Compound & Symmetry & Case & Method & Remark & Result \\
\hline
Fe₅Pt₄Pd (110) & P4/mmm & film 3.8 angstroms in thickness & PBEsol & doubtful & spin polarisation near the Fermi level -58.51 % \\
MnAu6Ag2 & C2/m & (100) surface, 8.6 Å film & PBEsol & doubtful & spin polarisation near the Fermi level -2.19 % \\
TaRu2Fe & Fm-3m & neutral Fe-on-Ta antisite, 32-atom cell & PBEsol & - & spin polarisation near the Fermi level -17.66 %; net spin moment of the cell 39.09 μB; largest spin moment on one atom 3.191 μB \\